Compound	Space group	Case	Method	Magnetic ions' share of the states at the poorer edge of the gap by DMFT, taken as 0 if there is no gap or a wide band sets it [%]	Electronic heat capacity coefficient by DMFT [mJ/(mol K²)]
AlMn6V3Si2	Immm	double counting: fixed, bands: pbesol, kelvin: 600	PBEsol+DMFT at 600 K with a fixed double counting	0.00	66
Ta2HfN	P4/nmm	-	PBEsol+DMFT at 600 K with a fixed double counting	0.00	6.44